Computed values

STeV (#156)
functional: r2SCAN+D3(BJ)
remark: other calculations of this phase find no net moment
net moment: 1.41 μB/formula unit